Simulation summary

At the r²SCAN+U level, V2SiO4 (space group Fd-3m) (remark: without scattering by spins) shows a r2SCAN+U phonon thermal conductivity in the a direction at room temperature from Boltzmann transport theory of 39.59 W/mK, a b-axis lattice thermal conductivity κl at room temperature from Boltzmann transport theory at the r²SCAN+U level of 39.59 W/mK, a phonon thermal conductivity in the c direction at room temperature from the BTE with r2SCAN+U force constants of 39.59 W/mK, a phonon thermal conductivity κph in the direction where it is highest, from the Boltzmann equation with r2SCAN+U at room temperature of 39.59 W/mK and a κl,avg (300 K, isotopically pure, BTE, r²SCAN+U) of 39.70 W/mK.

At the r²SCAN+U level, Mn7P6O24 (space group P-1) (remark: without scattering by spins) shows a r2SCAN+U phonon thermal conductivity in the a direction at room temperature from Boltzmann transport theory of 1.70 W/mK, a b-axis lattice thermal conductivity κl at room temperature from Boltzmann transport theory at the r²SCAN+U level of 1.14 W/mK, a phonon thermal conductivity in the c direction at room temperature from the BTE with r2SCAN+U force constants of 1.28 W/mK, a phonon thermal conductivity κph in the direction where it is highest, from the Boltzmann equation with r2SCAN+U at room temperature of 1.72 W/mK and a κl,avg (300 K, isotopically pure, BTE, r²SCAN+U) of 1.32 W/mK.